Simulation summary

Within r2SCAN, orthorhombic ScIrGa2 (space group Cmcm) (-3% axial strain in the [010] direction) is found to have an average DOS within approximately ±0.2 eV of the Fermi level of 0.518 states/eV per atom, a strain energy Es of 6.986 meV/atom and a σ (uniaxial, tension positive) of -4.268 GPa.